Q: What does DFT (r2SCAN) give for Ti3HfN2 (space group No. 12)?
A: The energy above the convex hull is 110 meV atom⁻¹, the cohesive energy (E_coh) is 6.32 eV per atom, the density of states at the Fermi level is 0.66 per eV per atom, the unrenormalised electronic heat capacity coefficient is 9.30 mJ/(mol K²), the ρ_calc is 7.34 g/cm^3 and the heat of formation with spin-orbit effects included is -1.324 eV per atom.

Task: estimate the DFT (r2SCAN) result for SnBaTeO6 (space group No. 149).
Answer: Cv(50 K) 35.1 J/(mol K), Cv(100 K) 74.7 J/(mol K), Cv(200 K) 133.2 J/(mol K), Cv(298 K) 168.3 J/(mol K), Cv(600 K) 207.0 J/(mol K) and Cv(1000 K) 217.8 J/(mol K)

Task: estimate the DFT (PBEsol) result for CuW3 (space group No. 223).
Answer: average linear thermal expansion coefficient at room temperature 6.613 10⁻⁶/K, Grüneisen constant γ at room temperature 2.078, Cp (300 K) 98.24 J/(mol K) and entropy at 298.15 K 141.36 J/(mol K)

Task: estimate the PBEsol+DMFT result for AlCoSb (space group No. 216).
Answer: γel 3.960 mJ/(mol K²)

Task: estimate the PET-OMAD-S (machine-learned potential) result for SrSO4 (strontium sulfate) (space group No. 141).
Answer: entropy at 298.15 K 117.84 J/(mol K)
As measured, SrSO4 (celestite, Pnma) has a standard entropy of 118 J/(mol K) (298.15 K).

Task: estimate the PBEsol+DMFT result for the (0 1 0) FeNb2Ta3 surface (space group No. 65) (13.5 Å film).
Answer: γel 18.864 mJ/(mol K²)

Task: estimate the DFT (r2SCAN) result for Ir3ScB2 (space group No. 191).
Answer: energy above the convex hull 57 meV atom⁻¹, cohesive energy (E_coh) 6.98 eV per atom, density of states at the Fermi level 0.15 per eV per atom, unrenormalised electronic heat capacity coefficient 2.10 mJ/(mol K²), ρ_calc 13.85 g/cm^3 and heat of formation with spin-orbit effects included -0.667 eV per atom

Task: estimate the PBEsol+DMFT result for Co6BSnPb (space group No. 129).
Answer: γel 43.164 mJ/(mol K²)

Task: estimate the DFT (r2SCAN) result for Ce2Fe12Co5 (space group R-3m).
Answer: energy above the convex hull 125 meV atom⁻¹, cohesive energy (E_coh) 4.62 eV per atom, density of states at the Fermi level 0.98 per eV per atom, unrenormalised electronic heat capacity coefficient 43.7 mJ/(mol K²) and ρ_calc 7.97 g/cm^3

Q: What does PBEsol+DMFT give for AlPt2Pd2 (space group No. 139)?
A: The γel is 11.825 mJ/(mol K²).

Task: estimate the PBEsol+DMFT result for Ni3PdCo (space group No. 8).
Answer: γel 85.55 mJ/(mol K²)

Q: What does r2SCAN+rVV10 give for BiPdTe (space group P213)?
A: The Cv(50 K) is 36.6 J/(mol K), the Cv(100 K) is 60.3 J/(mol K), the Cv(200 K) is 70.8 J/(mol K), the Cv(298 K) is 72.9 J/(mol K), the Cv(600 K) is 74.4 J/(mol K) and the Cv(1000 K) is 74.7 J/(mol K).

Q: What does r2SCAN+rVV10 give for amorphous Ta61Al19Nb12Si8 oxide (remark: a learned potential made the glass)?
A: The phonon contribution to the entropy at room temperature is 2.27 k_B per atom and the vibrational zero-point energy is 77.2 meV atom⁻¹.

Task: estimate the DFT (r2SCAN) result for Ti5Pd4Cu (space group Pmmm).
Answer: energy above the convex hull 49 meV atom⁻¹, cohesive energy (E_coh) 4.82 eV per atom, density of states at the Fermi level 0.78 per eV per atom, unrenormalised electronic heat capacity coefficient 18.5 mJ/(mol K²) and ρ_calc 7.98 g/cm^3

Task: estimate the PBEsol+DMFT result for a film with its surfaces parallel to the (110) planes of CuIrTi4 (about 8 Å thick, with Li for the outermost Cu).
Answer: γel 24.396 mJ/(mol K²)

Q: What does DFT (r2SCAN) give for LaAg5 (space group F-43m)?
A: The energy above the convex hull is 8 meV atom⁻¹, the cohesive energy (E_coh) is 3.23 eV per atom, the density of states at the Fermi level is 0.43 per eV per atom, the unrenormalised electronic heat capacity coefficient is 6.12 mJ/(mol K²) and the ρ_calc is 9.17 g/cm^3.